Calculated properties

DFT-r2SCAN run on Ag2AuZn8 [C2/m, no. 12] finished: unscreened free-carrier plasma energy ħω_p = 6.37 eV, lowest principal unscreened plasma frequency = 5.46 eV, lowest bulk plasmon energy = 10.91 eV, −ε1/ε2 at 633 nm = 0.68, percentage of solar radiation absorbed by an opaque slab = 23 %, luminous transmittance of a 10 nm thick film = 15 %
DFT-r2SCAN run on HfMo2 [Fd-3m] finished: unscreened free-carrier plasma energy ħω_p = 5.13 eV, lowest bulk plasmon energy = 10.33 eV, percentage of solar radiation absorbed by an opaque slab = 36 %, luminous transmittance of a 10 nm thick film = 10 %, mean ε2 over 800–2500 nm (interband only, no Drude term) = 34
DFT-r2SCAN run on V2Mo3Ru [I4_1/amd, no. 141] finished: unscreened free-carrier plasma energy ħω_p = 5.10 eV, lowest principal unscreened plasma frequency = 5.00 eV, lowest bulk plasmon energy = 10.89 eV, percentage of solar radiation absorbed by an opaque slab = 34 %, luminous transmittance of a 10 nm thick film = 12 %, hyperbolic window width = 0.00 eV
DFT-r2SCAN run on Mg2Rh [Cmcm, no. 63] finished: unscreened free-carrier plasma energy ħω_p = 4.82 eV, lowest principal unscreened plasma frequency = 3.79 eV, lowest bulk plasmon energy = 13.36 eV, −ε1/ε2 at 633 nm = 0.48, percentage of solar radiation absorbed by an opaque slab = 40 %, luminous transmittance of a 10 nm thick film = 32 %
DFT-r2SCAN run on ZrMnRu2 [P4/mmm, no. 123] finished: unscreened free-carrier plasma energy ħω_p = 4.95 eV, lowest principal unscreened plasma frequency = 4.80 eV, lowest bulk plasmon energy = 12.22 eV, percentage of solar radiation absorbed by an opaque slab = 43 %, luminous transmittance of a 10 nm thick film = 20 %, hyperbolic window width = 0.00 eV
DFT-r2SCAN run on Sr2Pd3CuZn4 [P-4m2, no. 115] finished: unscreened free-carrier plasma energy ħω_p = 4.79 eV, lowest principal unscreened plasma frequency = 3.27 eV, lowest bulk plasmon energy = 10.66 eV, −ε1/ε2 at 633 nm = 1.1, percentage of solar radiation absorbed by an opaque slab = 29 %, luminous transmittance of a 10 nm thick film = 37 %
DFT-r2SCAN run on Hf2TiRh5 [Pbam, no. 55] finished: unscreened free-carrier plasma energy ħω_p = 3.09 eV, lowest principal unscreened plasma frequency = 2.94 eV, lowest bulk plasmon energy = 10.59 eV, percentage of solar radiation absorbed by an opaque slab = 44 %, luminous transmittance of a 10 nm thick film = 21 %, hyperbolic window width = 0.00 eV
DFT-r2SCAN run on Sr2Au4ZnGe3 [P-4m2] finished: unscreened free-carrier plasma energy ħω_p = 4.86 eV, lowest principal unscreened plasma frequency = 4.23 eV, lowest bulk plasmon energy = 12.63 eV, percentage of solar radiation absorbed by an opaque slab = 39 %, luminous transmittance of a 10 nm thick film = 25 %, hyperbolic window width = 0.00 eV
DFT-r2SCAN run on Ta2Fe3Ge [P6_3/mmc, no. 194] finished: unscreened free-carrier plasma energy ħω_p = 2.15 eV, lowest principal unscreened plasma frequency = 1.93 eV, lowest bulk plasmon energy = 20.44 eV, percentage of solar radiation absorbed by an opaque slab = 41 %, luminous transmittance of a 10 nm thick film = 20 %, hyperbolic window width = 0.00 eV
DFT-r2SCAN run on Ag3ZnAl2 [Imma, no. 74] finished: unscreened free-carrier plasma energy ħω_p = 7.03 eV, lowest principal unscreened plasma frequency = 6.45 eV, lowest bulk plasmon energy = 11.17 eV, −ε1/ε2 at 633 nm = 1.1, percentage of solar radiation absorbed by an opaque slab = 22 %, luminous transmittance of a 10 nm thick film = 22 %
r²SCAN+rVV10 run on Ta2WTe6 [C2/m] finished: unscreened free-carrier plasma energy ħω_p = 1.55 eV, lowest principal unscreened plasma frequency = 1.13 eV, lowest bulk plasmon energy = 18.89 eV, percentage of solar radiation absorbed by an opaque slab = 60 %, luminous transmittance of a 10 nm thick film = 34 %, hyperbolic window width = 0.00 eV
r²SCAN+rVV10 run on Ca3Ni [Cmcm] finished: unscreened free-carrier plasma energy ħω_p = 2.64 eV, lowest principal unscreened plasma frequency = 2.15 eV, lowest bulk plasmon energy = 5.05 eV, −ε1/ε2 at 633 nm = 0.82, percentage of solar radiation absorbed by an opaque slab = 34 %, luminous transmittance of a 10 nm thick film = 42 %
r²SCAN+rVV10 run on SnIrTe4 [C2/m] finished: unscreened free-carrier plasma energy ħω_p = 3.10 eV, lowest principal unscreened plasma frequency = 2.54 eV, lowest bulk plasmon energy = 17.80 eV, percentage of solar radiation absorbed by an opaque slab = 48 %, luminous transmittance of a 10 nm thick film = 21 %, hyperbolic window width = 0.00 eV
DFT-r2SCAN run on IrSn2 [Fm-3m, no. 225] finished: unscreened free-carrier plasma energy ħω_p = 6.00 eV, lowest bulk plasmon energy = 16.45 eV, −ε1/ε2 at 633 nm = 0.22, percentage of solar radiation absorbed by an opaque slab = 41 %, luminous transmittance of a 10 nm thick film = 37 %, mean ε2 over 800–2500 nm (interband only, no Drude term) = 22
DFT-r2SCAN run on La3Pd13B2 [P6/mmm, no. 191] finished: unscreened free-carrier plasma energy ħω_p = 3.10 eV, lowest bulk plasmon energy = 21.45 eV, −ε1/ε2 at 633 nm = 0.03, percentage of solar radiation absorbed by an opaque slab = 42 %, luminous transmittance of a 10 nm thick film = 24 %, hyperbolic window width = 0.00 eV
DFT-r2SCAN run on Y4IrAu3 [P4/mmm, no. 123] finished: unscreened free-carrier plasma energy ħω_p = 5.44 eV, lowest principal unscreened plasma frequency = 5.27 eV, lowest bulk plasmon energy = 12.17 eV, −ε1/ε2 at 633 nm = 0.39, percentage of solar radiation absorbed by an opaque slab = 38 %, luminous transmittance of a 10 nm thick film = 52 %